1. BBiOV [P4/nmm]: DFT (LDA) magnetic moment 0.4 μB per atom